Calculated properties

CsBaCrF6 (space group P63mc) | r2SCAN+U (remark: the magnetic order is undecided) | net magnetization: 0.33 μB per atom
ScPtSi (space group Pnma) | DFT-r2SCAN | majority-minus-minority spin polarisation of the current: 0.0 % | minimum plasma frequency over all directions: 3.02 eV | max. eigenvalue of the ωp tensor: 5.10 eV | bulk resistivity times mean free path, ρ0λ: 17.8 10⁻¹⁶ Ω m² | ρ0λ along the optimal transport axis: 10.1 10⁻¹⁶ Ω m² | resistivity–mean free path product along the least favorable axis: 32.7 10⁻¹⁶ Ω m²
PbSnS2 (space group Pmc21) | HSEsol | net magnetization: 0.00 μB per atom
FeCu2P2 (space group C2/m) | DFT-r2SCAN | current spin polarization: 0.0 % | minimum plasma frequency over all directions: 3.40 eV | max. eigenvalue of the ωp tensor: 4.06 eV | bulk resistivity times mean free path, ρ0λ: 17.0 10⁻¹⁶ Ω m² | ρ0λ along the optimal transport axis: 15.3 10⁻¹⁶ Ω m² | resistivity–mean free path product along the least favorable axis: 21.6 10⁻¹⁶ Ω m²